Computed values

[r2SCAN] NbSbTi6 (Amm2): quadrupole coupling size (Sb) = 47.3 MHz, highest NQR line (Sb) = 13.4 MHz
[r2SCAN] AsSSb2Sc4 (P2/m): quadrupole coupling size (S) = 1.90 MHz, highest NQR line (S) = 1.07 MHz
[r²SCAN+rVV10] KBiGe2Cl8 (P-1): quadrupole coupling size (Bi) = 158 MHz, highest NQR line (Bi) = 25.1 MHz, field gradient Vzz (Ge) = -11.6 ×10²¹ V/m², field gradient's asymmetry (Ge) = 0.39, quadrupole coupling size (Ge) = 55.2 MHz, highest NQR line (Ge) = 9.08 MHz
[r²SCAN+rVV10] CdCl6RbSc (P-31c): quadrupole coupling size (Cl) = 11.7 MHz, highest NQR line (Cl) = 6.11 MHz
[r²SCAN+U] Ge2NiO6Zn (P21/c): quadrupole coupling size (Ni) = 5.56 MHz, highest NQR line (Ni) = 2.83 MHz
[r2SCAN] Al3Ba2InZn4 (P-4m2): quadrupole coupling size (In) = 138 MHz, highest NQR line (In) = 23.0 MHz
[r2SCAN] Al2Ir2NiTi2V (P-4m2): quadrupole coupling size (V) = 0.483 MHz, highest NQR line (V) = 0.103 MHz, field gradient Vzz (Ni) = -0.20 ×10²¹ V/m², quadrupole coupling size (Ni) = 0.785 MHz, highest NQR line (Ni) = 0.420 MHz
[r2SCAN] MgPdPtCu (Pmmm): quadrupole coupling size (Pd) = 103 MHz, highest NQR line (Pd) = 27.5 MHz, field gradient Vzz (Cu) = 1.60 ×10²¹ V/m², field gradient's asymmetry (Cu) = 0.93, quadrupole coupling size (Cu) = 8.50 MHz, highest NQR line (Cu) = 4.82 MHz
[r2SCAN] Cr2Na2Se6Sn (C2/m): quadrupole coupling size (Cr) = 1.20 MHz, highest NQR line (Cr) = 0.609 MHz, field gradient Vzz (Sn) = -4.74 ×10²¹ V/m², field gradient's asymmetry (Sn) = 0.13
[r2SCAN] Sc2AlGe2 (P4/mbm): quadrupole coupling size (Al) = 2.42 MHz, highest NQR line (Al) = 0.726 MHz, field gradient Vzz (Ge) = -9.28 ×10²¹ V/m², field gradient's asymmetry (Ge) = 0.59, quadrupole coupling size (Ge) = 44.0 MHz, highest NQR line (Ge) = 7.11 MHz
[r²SCAN+rVV10] KTl2AsCl6 (R-3): quadrupole coupling size (Cl) = 23.7 MHz, highest NQR line (Cl) = 11.9 MHz
[r2SCAN] InMg2Pd (P4/mmm): quadrupole coupling size (Pd) = 49.6 MHz, highest NQR line (Pd) = 14.9 MHz, field gradient Vzz (In) = -1.72 ×10²¹ V/m², field gradient's asymmetry (In) = 0.00, quadrupole coupling size (In) = 32.0 MHz, highest NQR line (In) = 5.34 MHz